Simulation summary

r²SCAN+U run on Ba3Mn2RuO9 (C2/m) finished: bulk modulus = 107 GPa
r²SCAN+rVV10 run on Sr2SnSbAs (P21/m) finished: vibrational free energy (50 K) = 19 meV/atom, vibrational free energy (100 K) = 12 meV/atom, vibrational free energy (200 K) = -16 meV/atom, vibrational free energy (298 K) = -56 meV/atom, vibrational free energy (600 K) = -223 meV/atom, vibrational free energy (1000 K) = -504 meV/atom
r²SCAN run on BaO3Te (P41, tetragonal) finished: formation energy = -2.06 eV per atom
GGA-PBEsol run on AgAs4Cu3La2 (P-4m2, tetragonal), neutral vacant La site (VLa), 30-atom supercell finished: density of states within about 0.4 eV of the Fermi level = 0.288 states/eV per atom
r²SCAN+rVV10 run on Al (100)/1L MoSi2N4 finished: unrelaxed work of separation = 0.282 J/m², spacing = 3.633 Å, work function of the contact = 4.466 eV, change of vacuum level on adding the sheet = -0.290 eV
G₀W₀@HSE06 (with r²SCAN's spin-orbit coupling added) run on AgMg3Pd(PO4)3 (C2/c), start: HSE06 finished: least direct gap by G0W0 from HSE06 with spin-orbit coupling = 4.63 eV, excess of the least direct gap over the band gap by G0W0 from HSE06 with spin-orbit coupling = 0.01 eV
r²SCAN run on CoGaSn (I4/mmm, tetragonal) finished: states at the Fermi level = 0.34 per eV per atom
r²SCAN+rVV10 run on Br6Ga2Hf (P-31m, trigonal) finished: electron mass (in the ab plane) = 5.6 m_e, electron mass (along c) = 4.1 m_e
PBEsol+DMFT run on VSnTeS2Se (Cm) finished: largest lasting moment of a d shell in the paramagnet = 1.198 μB, largest instantaneous moment of a d shell = 2.106 μB, mass enhancement of the quasiparticles = 2.071
r²SCAN+rVV10 run on NpRb2ScTe4 (P2/m, monoclinic) finished: electron effective mass = 0.66 electron masses
r²SCAN+rVV10 run on As4Ba2In2Sr (C2/m, monoclinic) finished: bulk modulus = 42 GPa
r²SCAN run on Mn0.25Cr0.75As (P63/mmc, hexagonal), statistically disordered mixed crystal finished: mean sizes of spin moments in atomic spheres (Cr) = 3.10 μB, mean sizes of spin moments in atomic spheres (Mn) = 3.78 μB, mean sizes of spin moments in atomic spheres (As) = 0.21 μB
r²SCAN run on GaMn3Ni12 (P4/mmm, tetragonal) finished: mean Bader charge (Mn) = 0.68 e, mean Bader charge (Ni) = -0.21 e, mean Bader charge (Ga) = 0.44 e
r²SCAN+U shifted to the HSE06 gap run on NaVMo2O8 (C2/m) finished: refractive index at 589 nm (at 20° from c) = 2.07, refractive index at 589 nm (at 18° from a) = 2.10, refractive index at 589 nm (along b) = 2.13
r²SCAN+rVV10 run on MoO8P2 (C2/m, monoclinic), temp. 300 K finished: frequency below which heat is carried in 100 nm grains (50%) = 91 cm-1, frequency below which heat is carried in 100 nm grains (90%) = 414 cm-1
GGA-PBEsol run on Au2CeGe2 (Fmmm, orthorhombic) finished: lattice constant a = 6.174 Å, lattice constant b = 6.177 Å, lattice constant c = 10.45 Å, density = 11.32 g/cm³, mean distance to the nearest neighbour = 2.669 Å, mean distance from Ce to its 16 nearest neighbours = 3.360 Å